First-principles data

Calculations on MnS (R-3m) with SevenNet-0 (machine-learned potential) yield a conventional cell volume (hexagonal axes) of 101.1 Å³ and a number of atoms in the cell of 6. Calculations on tetragonal intermetallic La<sub>2</sub>Rh<sub>4</sub>PdBi<sub>3</sub> (P-4m2) with HISS yield a conventional cell volume of 216.8 Å³ and a number of formula units Z of 1. With r2SCAN meta-GGA, we obtain for tetragonal Dy<sub>2</sub>Ba<sub>3</sub>O<sub>5</sub>Cl<sub>2</sub> (I4/mmm) a unit cell volume (Z = 2) of 487.2 Å³ and a volume per atom of 20.30 Å³. With DFT-LDA, we obtain for monoclinic lithium barium strontium oxide (Li<sub>4</sub>BaSrO<sub>4</sub>) (C2/m) a unit-cell volume (20 atoms) of 249.3 Å³.